DFT results

Zn(0001) on TiAl-ended Ti3AlC(001) (antiperovskite structure); r²SCAN+rVV10 (remark: this method failed its lab check); ideal work of separation (W_sep): 2.10 J/m²; work of adhesion (limited to the metal's work of cohesion): 1.15 J/m²; equilibrium wetting angle θ_eq: 0 degrees
Cr₃Co (#223); MS0; total magnetic moment per atom: 0.54 μB per atom
dicobalt boride (#140); r²SCAN; shear elastic modulus: 133.6 GPa; Young's modulus E: 346 GPa
Cu3SiO4 (I-42m); r²SCAN; imaginary dielectric function ε_2(633 nm): 1.1